{"compound": "Ca2HfO4", "space_group": "Pbam", "system": "(100) facet, 14.2 Å film", "method": "HISS", "surface electron affinity [eV]": 2.99}
{"compound": "BaCuO2(O2)", "space_group": "P-1", "system": "(100) facet, outermost layer O, subsurface O and O, from the bulk band edges", "method": "r²SCAN", "surface electron affinity [eV]": 4.21}
{"compound": "Cd2ZnTe3", "space_group": "Cc", "system": "(101) facet, outermost layer Te, subsurface Cd2ZnTe, from the bulk band edges", "method": "r²SCAN+rVV10", "surface electron affinity [eV]": 4.11}
{"compound": "SrTe3O8", "space_group": "P42/m", "system": "(100) facet, outermost layer half a plane of O, subsurface Te, from the bulk band edges", "method": "HSE", "surface electron affinity [eV]": 3.32}
{"compound": "cubic ZnIn2S4", "space_group": "Fd-3m", "system": "(100) facet, outermost layer half a plane of Zn, subsurface In2S4, from the bulk band edges", "method": "HSE", "surface electron affinity [eV]": 4.38}
{"compound": "alpha-RuP4", "system": "(010) facet, 11.6 Å film", "method": "r²SCAN", "surface electron affinity [eV]": 4.91}
{"compound": "Ba4RhO6", "space_group": "R-3c", "system": "(10-11) facet, outermost layer half a plane of Rh, subsurface 2 O, from the bulk band edges", "method": "r²SCAN", "surface electron affinity [eV]": 3.50}
{"compound": "BaSr3Ti4O12", "space_group": "P4/mmm", "system": "(101) facet, outermost layer O (out of SrO), subsurface TiO (out of TiO2), O (out of SrO), TiO (out of TiO2) and BaO, from the bulk band edges", "method": "r²SCAN", "surface electron affinity [eV]": 4.39}
{"compound": "MgHfN2", "space_group": "I41/amd", "system": "(001) facet, outermost layer N, subsurface MgHf, from the bulk band edges", "method": "HSE", "surface electron affinity [eV]": 3.01}
{"compound": "ZnBeSe2", "space_group": "P-4m2", "system": "(112) facet, outermost layer Se, subsurface ZnBe, from the bulk band edges", "method": "r²SCAN", "surface electron affinity [eV]": 2.91}
{"compound": "CuMnSbO6", "space_group": "P42nm", "system": "(100) surface, ending in 3 O over CuMnSb, pattern: 1 of 2 that end so, from the bulk band edges", "method": "HSE", "surface electron affinity [eV]": 7.02}
{"compound": "Ca2HgI4", "space_group": "R-3m", "system": "2D sheet, 2 layers", "method": "DFT-LDA", "surface electron affinity [eV]": 3.27}
{"compound": "beta-Li2BeSiO4", "system": "(011) facet, outermost layer half a plane of Li, subsurface LiO, from the bulk band edges", "method": "HSE", "surface electron affinity [eV]": -0.69}
{"compound": "Zn2SnSiP4", "space_group": "I-4", "system": "(001) facet, outermost layer half a plane of P, subsurface ZnSi, from the bulk band edges", "method": "r²SCAN", "surface electron affinity [eV]": 4.40}
{"compound": "BaAl4O7", "space_group": "C2/c", "system": "(31-1) surface, ending in O (out of AlO) over half a plane of O, Al (out of AlO) and O, from the bulk band edges", "method": "HSE", "surface electron affinity [eV]": 2.48}
{"compound": "CuGaTeSe", "space_group": "Cc", "system": "(11-1) facet, outermost layer Cu, subsurface Se, from the bulk band edges", "method": "HSE", "surface electron affinity [eV]": 4.09}